{"formula": "C2SiZr", "sg": "R3m, no. 160", "xc": "PBE", "cell volume (hexagonal axes) [Å³]": 161.4, "number of formula units Z": 3, "volume per atom [Å³]": 13.45}
{"formula": "HfZr2TiPt4", "sg": "Pm", "xc": "r2SCAN", "unit cell volume [Å³]": 293.0, "number of formula units Z": 2}
{"formula": "HfLaNO2", "sg": "I2_12_12_1, no. 24", "xc": "SevenNet-l3i5 (machine-learned potential)", "unit cell volume [Å³]": 281.3, "number of formula units Z": 4}
{"formula": "BaLa2Cu", "sg": "P4mm", "xc": "PBEsol", "volume of the conventional unit cell [Å³]": 127.5, "number of formula units Z": 1}
{"formula": "cubic perovskite AgMgF3", "sg": "Pm-3m", "xc": "r2SCAN", "cell volume (Z = 1) [Å³]": 59.80}
{"formula": "MgPbSeTe", "sg": "P3m1, no. 156", "xc": "WC", "volume of the conventional unit cell [Å³]": 138.2, "number of formula units Z": 1}
{"formula": "AlCdCuTe3", "sg": "Cm, no. 8", "xc": "r2SCAN+rVV10", "volume of the conventional unit cell (Z = 2) [Å³]": 352.2}
{"formula": "Cd3SSe2", "sg": "I-4m2, no. 119", "xc": "SevenNet-0 (machine-learned potential)", "conventional cell volume (Z = 2) [Å³]": 344.2}
{"formula": "MgScY2", "sg": "P4mm, no. 99", "xc": "r2SCAN+SOC", "volume of the unit cell [Å³]": 114.0, "number of atoms in the cell": 4}
{"formula": "KAlSi", "sg": "P63/mmc", "xc": "r2SCAN+rVV10", "cell volume V [Å³]": 167.6, "number of formula units Z": 2, "volume per atom [Å³]": 27.94}
{"formula": "Ti5Mo", "sg": "P4/mmm", "xc": "r2SCAN+SOC", "volume of the conventional unit cell [Å³]": 101.3, "number of formula units Z": 1}
{"formula": "Nb2Sn6V4Y", "sg": "C222, no. 21", "xc": "PET-OMAD-S (machine-learned potential)", "volume of the conventional unit cell [Å³]": 493.2, "number of formula units Z": 2, "volume per atom [Å³]": 18.97}
{"formula": "MnRu", "sg": "Pm-3m, no. 221", "xc": "PET-OMat-S (machine-learned potential)", "volume of the unit cell (Z = 1) [Å³]": 26.82}
{"formula": "Na2Pb2S3", "sg": "C2/m, no. 12", "xc": "r2SCAN+rVV10", "unit-cell volume (14 atoms) [Å³]": 391.3}
{"formula": "Hf4InPt4Sn3", "sg": "P-43m, no. 215", "xc": "r2SCAN", "unit cell volume [Å³]": 255.8, "number of atoms in the cell": 12}
{"formula": "Ga3InN4", "sg": "R3m, no. 160", "xc": "r2SCAN", "unit cell volume (hexagonal axes) [Å³]": 297.3, "number of formula units Z": 3}
{"formula": "K2LiI2Br", "sg": "Immm", "xc": "r2SCAN", "unit cell volume [Å³]": 440.1, "number of atoms in the cell": 12, "volume per atom [Å³]": 36.67}
{"formula": "PtS4Se2V2", "sg": "C2/m, no. 12", "xc": "r2SCAN+D3(BJ)", "cell volume (18 atoms) [Å³]": 338.5}
{"formula": "AgC4NaSr", "sg": "R3m, no. 160", "xc": "r2SCAN", "volume of the unit cell (hexagonal axes, Z = 3) [Å³]": 443.9}
{"formula": "C2OZr8", "sg": "C2/m, no. 12", "xc": "r2SCAN", "unit cell volume [Å³]": 399.3, "number of atoms in the cell": 22, "volume per atom [Å³]": 18.15}
{"formula": "Al2O3", "sg": "P2_1/c, no. 14", "xc": "HSE06", "volume of the unit cell [Å³]": 190.3, "number of atoms in the cell": 20}
{"formula": "CoCuGe2La2", "sg": "P-6m2, no. 187", "xc": "PET-OMat-S (machine-learned potential)", "volume of the conventional unit cell [Å³]": 130.0, "number of atoms in the cell": 6, "volume per atom [Å³]": 21.67}
{"formula": "CdHgS2", "sg": "Pca21", "xc": "PET-OMat-S+D3(BJ) (machine-learned potential)", "conventional cell volume [Å³]": 409.5, "number of formula units Z": 4}
{"formula": "Hg2Mg", "sg": "I4/mmm, no. 139", "xc": "r2SCAN", "unit cell volume (Z = 2) [Å³]": 130.4}
{"formula": "pyrite-type MgTe2", "xc": "LDA", "cell volume V (12 atoms) [Å³]": 343.9}
{"formula": "C6CdCs2FeN6", "sg": "Fm-3m, no. 225", "xc": "PBEsol", "cell volume (Z = 4) [Å³]": 1213, "volume per atom [Å³]": 18.96}
{"formula": "CoNi2Si4Ti", "sg": "Pm, no. 6", "xc": "PET-OMat-S (machine-learned potential)", "cell volume [Å³]": 102.8, "number of formula units Z": 1}
{"formula": "IrPtCu6", "sg": "P4/mmm", "xc": "r2SCAN+SOC", "unit-cell volume (Z = 1) [Å³]": 98.90, "volume per atom [Å³]": 12.36}
{"formula": "perite (BiClO2Pb)", "xc": "r2SCAN+D3", "cell volume V [Å³]": 386.8, "number of atoms in the cell": 20}
{"formula": "In2AlBSb2As2", "sg": "Cmm2", "xc": "PBE+D3(BJ)", "volume of the conventional unit cell [Å³]": 413.3, "number of formula units Z": 2}
{"formula": "AgInTe2", "sg": "Ibam, no. 72", "xc": "r2SCAN+rVV10", "unit-cell volume (Z = 4) [Å³]": 498.6, "volume per atom [Å³]": 31.16}
{"formula": "CaCsRbSe4Th", "sg": "P2/m, no. 10", "xc": "PET-MAD-S 1.6+D3(BJ) (machine-learned potential)", "cell volume V (Z = 1) [Å³]": 263.4, "volume per atom [Å³]": 32.93}